First-principles data

Task: estimate the r²SCAN with HSE06 band edges result for Cl on O's site in brownmillerite Sr2In2O5 [Ima2] (site 8c at 0.14 0.08 0.44, in the growth that favours it most) (remark: further charges may be stable).
Answer: formation energy with Fermi level at valence band top (charge -1) 3.89 eV

Q: What does r²SCAN+rVV10 with HSE06 band edges give for S vacancy in bismuthinite (Bi2S3) [Pnma] (site 4c at 0.21 0.25 0.31, in the growth that favours it most) (remark: further charges may be stable)?
A: The formation energy with Fermi level at valence band top (charge +2) is -1.92 eV, the formation energy with Fermi level at valence band top (charge +1) is -0.09 eV and the formation energy with Fermi level at valence band top (charge 0) is 1.17 eV.

Q: What does r²SCAN with HSE06 band edges give for Mn_Zn in Zn4P6N12S [I-43m] (in equilibrium with the host's decomposition products)?
A: The formation energy with Fermi level at valence band top (charge -1) is 5.50 eV.

Q: What does r²SCAN with HSE06 band edges give for Zr_i in ZrSi2O6 [C2/c] (at the chemical potential limit most favorable to the defect)?
A: The formation energy with Fermi level at valence band top (charge -2) is 17.41 eV.

Q: What does r²SCAN with HSE06 band edges give for O_S in InS (indium(II) sulfide) [Pnnm] (at the chemical potential limit most favorable to the defect)?
A: The formation energy with Fermi level at valence band top (charge +2) is 1.15 eV, the formation energy with Fermi level at valence band top (charge 0) is 0.49 eV and the formation energy with Fermi level at valence band top (charge -2) is 5.31 eV.

Task: estimate the r²SCAN with HSE06 band edges result for S_N in Ti3O3N2 [Cmcm] (in equilibrium with the host's decomposition products) (remark: further charges may be stable).
Answer: formation energy with Fermi level at valence band top (charge 0) 2.52 eV

Q: What does r²SCAN with HSE06 band edges give for Li_Sr in Y2SrS4 [Pnma] (at the chemical potential limit most favorable to the defect) (remark: further charges may be stable)?
A: The formation energy with Fermi level at valence band top (charge +1) is 1.21 eV and the formation energy with Fermi level at valence band top (charge -1) is 1.79 eV.

Task: estimate the r²SCAN with HSE06 band edges result for Ga_Cd in Ga4CdP4S [R3m] (at the chemical potential limit most favorable to the defect) (remark: further charges may be stable).
Answer: formation energy with Fermi level at valence band top (charge +1) -0.92 eV and formation energy with Fermi level at valence band top (charge -1) 3.00 eV